DFT results

When AlTi2V in No. 225 is calculated with r²SCAN, the convex hull distance ΔE_hull is 25 meV atom⁻¹, the cohesive energy is 4.67 eV/atom, the DOS(EF) is 0.54 per eV per atom, the band value of the electronic specific heat coefficient is 5.04 mJ/(mol K²) and the density ρ is 4.51 g cm⁻³.

When AgLaSrZn in No. 99 is calculated with r²SCAN, the convex hull distance ΔE_hull is 51 meV atom⁻¹, the cohesive energy is 2.78 eV/atom, the DOS(EF) is 0.73 per eV per atom, the band value of the electronic specific heat coefficient is 6.92 mJ/(mol K²) and the density ρ is 5.85 g cm⁻³.

When MnNi2W in No. 139 is calculated with r²SCAN, the convex hull distance ΔE_hull is 180 meV atom⁻¹, the cohesive energy is 5.12 eV/atom, the DOS(EF) is 0.56 per eV per atom, the band value of the electronic specific heat coefficient is 5.28 mJ/(mol K²), the density ρ is 12.2 g cm⁻³ and the formation enthalpy with spin-orbit coupling is 0.012 eV/atom.

We ran r²SCAN on Zr2V2Co15 in R-3m and found that its convex hull distance ΔE_hull is 49 meV atom⁻¹, its cohesive energy is 4.91 eV/atom, its DOS(EF) is 0.81 per eV per atom, its band value of the electronic specific heat coefficient is 36.1 mJ/(mol K²) and its density ρ is 8.37 g cm⁻³.

We ran r²SCAN on LaPdPt2 in No. 123 and found that its convex hull distance ΔE_hull is 85 meV atom⁻¹, its cohesive energy is 5.74 eV/atom, its DOS(EF) is 0.31 per eV per atom, its band value of the electronic specific heat coefficient is 2.92 mJ/(mol K²), its density ρ is 14.15 g cm⁻³ and its formation enthalpy with spin-orbit coupling is -0.845 eV/atom.

We ran r²SCAN on As2MnNi7Te2 in No. 139 and found that its convex hull distance ΔE_hull is 81 meV atom⁻¹, its cohesive energy is 4.02 eV/atom, its DOS(EF) is 0.47 per eV per atom, its band value of the electronic specific heat coefficient is 13.2 mJ/(mol K²), its density ρ is 7.88 g cm⁻³ and its formation enthalpy with spin-orbit coupling is -0.180 eV/atom.

When AuGe2MgSr in No. 119 is calculated with r²SCAN, the convex hull distance ΔE_hull is 18 meV atom⁻¹, the cohesive energy is 3.53 eV/atom, the DOS(EF) is 0.22 per eV per atom, the band value of the electronic specific heat coefficient is 2.60 mJ/(mol K²), the density ρ is 6.95 g cm⁻³ and the formation enthalpy with spin-orbit coupling is -0.597 eV/atom.

When Al6BFe10 in No. 162 is calculated with r²SCAN, the convex hull distance ΔE_hull is 122 meV atom⁻¹, the cohesive energy is 4.50 eV/atom, the DOS(EF) is 0.54 per eV per atom, the band value of the electronic specific heat coefficient is 21.6 mJ/(mol K²) and the density ρ is 5.84 g cm⁻³.

We ran r²SCAN on AgIrSr6 in No. 163 and found that its convex hull distance ΔE_hull is 31 meV atom⁻¹, its cohesive energy is 2.77 eV/atom, its DOS(EF) is 0.66 per eV per atom, its band value of the electronic specific heat coefficient is 12.40 mJ/(mol K²), its density ρ is 3.86 g cm⁻³ and its formation enthalpy with spin-orbit coupling is -0.154 eV/atom.

When CoPd2Cu in R3m is calculated with r²SCAN, the convex hull distance ΔE_hull is 98 meV atom⁻¹, the cohesive energy is 4.18 eV/atom, the DOS(EF) is 0.85 per eV per atom, the band value of the electronic specific heat coefficient is 8.04 mJ/(mol K²) and the density ρ is 10.45 g cm⁻³.

We ran r²SCAN on Mo2Rh3Pt3 in P-6m2 and found that its convex hull distance ΔE_hull is 61 meV atom⁻¹, its cohesive energy is 5.82 eV/atom, its DOS(EF) is 1.16 per eV per atom, its band value of the electronic specific heat coefficient is 21.92 mJ/(mol K²), its density ρ is 15.41 g cm⁻³ and its formation enthalpy with spin-orbit coupling is -0.241 eV/atom.

When TiSnSb in Fddd is calculated with r²SCAN, the convex hull distance ΔE_hull is 49 meV atom⁻¹, the cohesive energy is 3.83 eV/atom, the DOS(EF) is 0.52 per eV per atom, the band value of the electronic specific heat coefficient is 3.66 mJ/(mol K²), the density ρ is 7.31 g cm⁻³ and the formation enthalpy with spin-orbit coupling is -0.327 eV/atom.